Simulation summary

r²SCAN gives the (100) surface of Mg13Al14 (space group Im-3m) (ending in Al over 4 Al) an Al surface-atom displacement along the outward normal, referenced to the slab center of -0.25 Å.